At the r2SCAN meta-GGA level, OsBa2O3N (Immm, orthorhombic) (remark: the magnetic order is undecided) shows a maximum on-site magnetic moment of 0.06 Bohr magnetons, a μ_0M_s of 0.02 T, a magnitude of the spin polarization at the Fermi level of 6 % and a ferromagnetic stabilization energy relative to the lowest competing magnetic order of 0.0 meV per magnetic atom.

At the r2SCAN meta-GGA level, NbTi2 (P6/mmm, hexagonal) shows a maximum on-site magnetic moment of 0.79 Bohr magnetons, a μ_0M_s of 0.00 T, a magnitude of the spin polarization at the Fermi level of 0.00 % and a ferromagnetic stabilization energy relative to the lowest competing magnetic order of -33 meV per magnetic atom.